DFT results

r²SCAN gives the (0001) surface of intermetallic CaNi5Pt42 (P-6m2, No. 187) (remark: on the CaPt3 side of (0001), O next to Ca and Pt, H to Pt) a r2SCAN dissociative adsorption energy of H2O (adjacent fragments) of -0.85 eV. r²SCAN predicts that the (10-11) surface of intermetallic Ca2Fe2Ni15 (R-3m, No. 166) (remark: on (10−11), O next to Ca and Ni, H to Ni) has a r2SCAN dissociative adsorption energy of H2O (adjacent fragments) of -1.99 eV.